[DFT-HSE06] yttrium gold aluminum germanide (Y₃AuAl₃Ge₂) in No. 189, (10-10) surface, 12.1 Å film: electron work function = 2.84 eV
[r2SCAN+rVV10] NiPdTe in P4/nmm, (001) surface, no spin: electron work function = 4.44 eV
[DFT-r2SCAN] BaPd in Cmcm, (110) surface, ending in Ba over Pd: electron work function = 1.87 eV
[DFT-r2SCAN] Zr6ON in R32, (10-11) surface, ending in Zr over O: electron work function = 3.10 eV
[v2-sregTM] ScGeTe in P4/nmm, (100) surface, 17.2 Å film: electron work function = 4.56 eV
[DFT-r2SCAN] intermetallic Ba₂GaSn₃(20-1) in No. 8, outermost layer Sn, subsurface Ba and Ga: electron work function = 3.58 eV
[DFT-r2SCAN] tantalum cobalt phosphide (Ta₄CoP) in No. 124, (100) surface, outermost layer Ta, subsurface Ta and Co: electron work function = 4.03 eV
[DFT-r2SCAN] Zr4ZnSi in P4/mcc, (332) surface: electron work function = 3.86 eV
[DFT-r2SCAN] hafnium tantalum germanide (Hf₂TaGe₂) in No. 127, (211) surface: electron work function = 4.10 eV
[DFT-r2SCAN] hafnium copper antimonide (Hf₅CuSb₃) in No. 193, (10-10) surface: electron work function = 4.19 eV
[DFT (LDA)] scandium ruthenium nickel silicide (ScRuNiSi₂) in No. 119, (100) surface, 11.5 Å film: electron work function = 4.68 eV
[DFT-r2SCAN] TiTa4N3 in R-3m, (01-18) surface: electron work function = 3.60 eV
[DFT-r2SCAN] MoNiP2 in P63/mmc, (10-14) surface, ending in P over P and Mo2Ni2: electron work function = 4.97 eV
[DFT-r2SCAN] chromium iron antimonide (CrFeSb₄) in No. 10, (110) surface, 8.3 Å film: electron work function = 4.56 eV
[r2SCAN+rVV10] thallium lead selenide (TlPb₄Se₅) in No. 139, (110) surface: electron work function = 4.53 eV
[DFT-r2SCAN] Sr2NiO4 in Fd-3m, (210) surface, ending in O over Sr2O2: electron work function = 3.95 eV